First-principles data

* AcAl11GeO17N2 (Cmc21): GGA-PBEsol unit cell volume 1207 Å³, number of formula units Z 4, volume per atom 9.430 Å³
* BaSr3O4 (Pm-3m): DFT-LDA cell volume V 139.3 Å³, number of formula units Z 1, volume per atom 17.41 Å³
* GaAl2Tl3Se5Te (Cm): r²SCAN+D4 unit cell volume (24 atoms) 695.6 Å³
* TaAgO3 (C2/m): TM volume of the unit cell 261.4 Å³, number of formula units Z 4
* AgZr2Mg (P4/mmm): r²SCAN unit-cell volume (4 atoms) 82.88 Å³
* Ba2TaMoO6 (P42/mmc): r²SCAN conventional cell volume 548.4 Å³, number of atoms in the cell 40
* Ni2Sc2Se7 (Fd-3m): PET-OMAD-S (machine-learned potential) unit-cell volume (Z = 8) 1746 Å³
* MgAg2TiS4 (I-42m): DFT-LDA unit-cell volume 339.3 Å³, number of atoms in the cell 16